DFT (r2SCAN) run on PaNi2H6 [P6/mmm] finished: ⟨ε_2^inter⟩ (800–2500 nm) = 16
DFT (r2SCAN) run on orthorhombic HfMo [Imma, no. 74] finished: ⟨ε_2^inter⟩ (800–2500 nm) = 39
DFT (r2SCAN) run on tetragonal Sc10C3Bi4 [I4/mmm, no. 139] finished: ⟨ε_2^inter⟩ (800–2500 nm) = 21
DFT (r2SCAN) run on tetragonal LaYPd6 [P4/mmm, no. 123] finished: ⟨ε_2^inter⟩ (800–2500 nm) = 2.7
DFT (r2SCAN) run on monoclinic MgPd3B [C2, no. 5] finished: ⟨ε_2^inter⟩ (800–2500 nm) = 39
DFT (r2SCAN) run on monoclinic Na2Au3Si2 [C2/m, no. 12] finished: ⟨ε_2^inter⟩ (800–2500 nm) = 21
DFT (r2SCAN) run on orthorhombic Sr2NiRhSn4 [Amm2, no. 38] finished: ⟨ε_2^inter⟩ (800–2500 nm) = 22
DFT (r2SCAN) run on monoclinic TiRhPt4 [C2/m, no. 12] finished: ⟨ε_2^inter⟩ (800–2500 nm) = 69
DFT (r2SCAN) run on HfPtAl [P-62m] finished: ⟨ε_2^inter⟩ (800–2500 nm) = 31
DFT (r2SCAN) run on tetragonal BaIrAuGa2 [P4/mmm, no. 123] finished: ⟨ε_2^inter⟩ (800–2500 nm) = 2.6
DFT (r2SCAN) run on Ti2O [Pnnm] finished: ⟨ε_2^inter⟩ (800–2500 nm) = 29
DFT (r2SCAN) run on orthorhombic Fe2PtCu [Cmmm, no. 65] finished: ⟨ε_2^inter⟩ (800–2500 nm) = 28
DFT (r2SCAN) run on VCo2Rh [P4/mmm] finished: ⟨ε_2^inter⟩ (800–2500 nm) = 47
DFT (r2SCAN) run on tetragonal BaTa4O6 [P4/mmm, no. 123] finished: ⟨ε_2^inter⟩ (800–2500 nm) = 4.7
DFT (r2SCAN) run on tetragonal V2Ru [I4/mmm, no. 139] finished: ⟨ε_2^inter⟩ (800–2500 nm) = 34